Q: What does r2SCAN+U give for Mn2OCl2 (I-4m2)?
A: The cell volume V is 209.3 Å³ and the number of formula units Z is 2.

Task: estimate the r2SCAN meta-GGA result for ordered Sr0.5Ba0.5O2 (C2/m).
Answer: unit cell volume (12 atoms) 183.0 Å³ and volume per atom 15.25 Å³

Task: estimate the r2SCAN meta-GGA result for AgTiNbO5 (P-1).
Answer: volume of the conventional unit cell (16 atoms) 202.6 Å³ and volume per atom 12.66 Å³

Q: What does DFT (PBEsol) give for RuNiAl4 (R-3m)?
A: The unit-cell volume (hexagonal axes, Z = 3) is 283.7 Å³.

Q: What does r2SCAN meta-GGA give for Cd3WN4 (I-42m)?
A: The cell volume V is 244.0 Å³, the number of formula units Z is 2 and the volume per atom is 15.25 Å³.

Task: estimate the r2SCAN+rVV10 result for LiSc2Po2Te2 (P-3m1).
Answer: volume of the conventional unit cell 203.0 Å³, number of formula units Z 1 and volume per atom 29.00 Å³

Q: What does SevenNet-0 (machine-learned potential) give for Ru3As2 (P-3m1) (remark: doubtful: it relaxed to a cell whose proportions differ from the given one's by over 8%)?
A: The unit cell volume (5 atoms) is 78.74 Å³.

Task: estimate the DFT (PBEsol) result for Mg2ZnCdTeSe3 (Cm).
Answer: cell volume V 871.7 Å³ and number of atoms in the cell 32